Computed values

formula; symmetry; system; functional; remark; result
HfTaMn₂Ir₂Al₂; P4̄m2; -; DFT (r2SCAN); -; energy of formation -0.62 eV per atom
Ba₃P₄(110) on a TiO₂(110) [P4₂/mnm] substrate; -; -; r²SCAN+rVV10; -; "work of separation 0.876 J/m²; shortest distance across 2.63 Å; interface dipole -1.81 eV"
ZrTiTe₃; P2₁/m; -; r²SCAN+rVV10; -; energy of formation -0.97 eV per atom
La₆Rh₂Ag; P3̄1m; -; DFT (r2SCAN); -; "spread of the superconducting gap over the Fermi surface in r2SCAN, with any correction for spin-orbit coupling 26 %; London penetration depth without defects in r2SCAN, with any correction for spin-orbit coupling 121 nm; coherence length without defects in r2SCAN, with any correction for spin-orbit coupling 54 nm; product of λ and the phonons' mean square energy in r2SCAN, with any correction for spin-orbit coupling 37 meV²; logarithmic mean energy of the phonons that couple 3.7 meV"
HfTaCo; Fmmm; -; DFT (r2SCAN); -; energy of formation -0.17 eV per atom
monoclinic hafnium molybdate; C2/c; (111̄) surface, top layer 2 O, then O; DFT (r2SCAN); -; surface energy 0.64 J/m²
ScPtCuSn; F4̄3m; -; DFT (r2SCAN); -; "electrons per atom (filled shells, Sc 3d) 2.0; band centre from the Fermi level (filled shells, Sc 3d) -2.59 eV; electrons per atom (filled shells, Pt 5d) 9.1; band centre from the Fermi level (filled shells, Pt 5d) -3.82 eV; electrons per atom (filled shells, Cu 3d) 9.8; band centre from the Fermi level (filled shells, Cu 3d) -3.29 eV"
LiMgZrAu; F4̄3m; -; WC; doubtful: the gap is so narrow that the bands may be inverted; mean electron mass 0.24 electron masses
Ta2Si; P-3m1; -3% biaxial strain in the (10-10) plane, other dimensions held; hybrid DFT (HSE06); -; lowest optical phonon at the zone centre (negative if imaginary) 129.1 cm⁻¹
BeCu₂SiS₄; I4̄2m; -; DFT (r2SCAN); -; "mean electronic relative permittivity 6.590; long-wavelength refractive index (mean over directions) 2.567"
V₄NiGa; Cmmm; -; DFT (r2SCAN); -; "electrons per atom (filled shells, Ga 4p) 2.7; band centre from the Fermi level (filled shells, Ga 4p) -3.37 eV"
C₄H₁₂CoN₂O₆S₂; P2₁/c; -; r²SCAN+rVV10; -; "nearest neighbours (N–H) 1.02 Å; nearest neighbours (H–C) 1.09 Å; nearest neighbours (O–S) 1.46 Å; nearest neighbours (N–Co) 2.10 Å"
Bi6ZnO8(SO4)2; C2; -; r²SCAN shifted to the HSE06 gap + SOC; -; "refractive index at long wavelengths 2.10; electronic permittivity 4.43; refractive index at 589 nm 2.17; birefringence at long wavelengths 0.131; birefringence at 589 nm 0.150; Abbe number 23"
Ta₂Ag₉Ni; I4/mmm; ordering with I4/mmm symmetry, 56% of pairs unlike; hybrid DFT (HSE06); doubtful: it includes the strain energy of another functional's geometry; energy of formation 0.36 eV per atom
La₆In₅Sn; Immm; -; DFT (r2SCAN); -; "electrons per atom (filled shells, La 5d) 2.2; band centre from the Fermi level (filled shells, La 5d) -1.91 eV; electrons per atom (filled shells, La 4f) 0.1; band centre from the Fermi level (filled shells, La 4f) -1.15 eV; electrons per atom (filled shells, In 5s) 1.2; band centre from the Fermi level (filled shells, In 5s) -5.49 eV"
orthorhombic MnFeP; Pnma; (101) surface, ending in MnP over Mn; DFT (r2SCAN); -; "outer atoms move out from slab middle (Mn) -0.09 Å; outer atoms move out from slab middle (P) 0.04 Å"